Calculations on La<sub>2</sub>Ag<sub>2</sub>SiZn in P3m1 with DFT (r2SCAN) yield a ρλ product along [001] of 14.41 10⁻¹⁶ Ω m². With HSE12s, we obtain for a Ga-on-Ir substitution in post-perovskite calcium iridate (site fraction 1/6) a density of states within about 0.4 eV of the Fermi energy of 0.188 states/eV per atom. Calculations on an electron trapped by its own lattice distortion in Ag2BeSiSe4 in I-4 with DFT (r2SCAN) (remark: no self-trapped carrier was found) yield an E<sub>trap</sub> of 0.00 eV. With r2SCAN+rVV10 shifted to the HSE06 gap, we obtain for ScK<sub>3</sub>S<sub>3</sub> in C2/m a direct absorption onset at α = 1 μm⁻¹ of 4.10 eV, a computed absorption onset relative to the band gap of 0.45 eV, a direct absorption onset at α = 10 μm⁻¹ of 4.71 eV, a direct optical absorption coefficient α at λ = 589 nm of 0.00 per μm and a η<sub>max</sub> of an ideal 0.5 μm thick solar cell (direct transitions only) of 0.1 %. Calculations on ordered GeSe<sub>0.75</sub>S<sub>0.25</sub> in P-1 with r2SCAN+rVV10 yield a V<sub>zz</sub> at the S nucleus of -6.67 ×10²¹ V/m², a quadrupole asymmetry parameter for sulfur of 0.02, a S quadrupolar coupling constant C<sub>Q</sub> (absolute value) of 11.2 MHz and a max. NQR freq. (S) of 5.60 MHz. With r2SCAN+rVV10, we obtain for a monoclinic Ni<sub>3</sub>Sn<sub>4</sub>(100)/rhombohedral Ga<sub>2</sub>O<sub>3</sub>(01-12) junction a minimum interfacial distance of 1.98 Å. Calculations on the monoclinic Y<sub>2</sub>SiO<sub>5</sub>(20-1)/monoclinic Nb<sub>2</sub>O<sub>5</sub>(001) heterointerface with r2SCAN+rVV10 with HSE06 band edges yield a valence band discontinuity ΔE<sub>v</sub> (positive if higher in Y<sub>2</sub>SiO<sub>5</sub>) of 0.06 eV and a conduction band discontinuity ΔE<sub>c</sub> (positive if higher in Y<sub>2</sub>SiO<sub>5</sub>) of 2.51 eV. With hybrid DFT (HSE06), we obtain for AlCu<sub>4</sub> in P2<sub>1</sub>3 a density of states within about 0.4 eV of the Fermi energy of 0.207 states/eV per atom. Calculations on ErSF in P4/nmm with DFT (r2SCAN) yield a density-of-states mass of conduction electrons of 0.43 m0, an effective conduction band density of states (300 K) of 7e+18 cm^-3, an E<sub>CB2</sub> − E<sub>CB1</sub> of 1.63 eV, an effective mass of holes of 0.67 m0, a valence-band density-of-states effective mass of 1.8 m0 and a N<sub>V</sub> (300 K) of 6.2e+19 cm^-3. With r2SCAN+U, we obtain for AlFeMg<sub>14</sub>O<sub>16</sub> in Pmmm a shear modulus of elasticity of 120 GPa, an E of 290 GPa, a Poisson coefficient of 0.21, a crystallographic density D<sub>x</sub> of 3.79 g cm⁻³, a bulk modulus under hydrostatic loading of 167 GPa and a universal anisotropy index A^U of 0.12. With r2SCAN and HSE06, we obtain for La3OsO7 in Cmcm a highest polar longitudinal optical phonon frequency of 693 1/cm. Calculations on LiAgSiF6 in P-31c with DFT (r2SCAN) yield a per-atom electron population of the occupied Ag(4d) states of 10, a centroid of the occupied Ag 4d PDOS (E<sub>VBM</sub> = 0) of -0.52 eV, a per-atom electron population of the occupied Si(3p) states of 0.6, a centroid of the occupied Si 3p PDOS (E<sub>VBM</sub> = 0) of -6.71 eV, a per-atom electron population of the occupied F(2p) states of 5.7 and a centroid of the occupied F 2p PDOS (E<sub>VBM</sub> = 0) of -4.58 eV.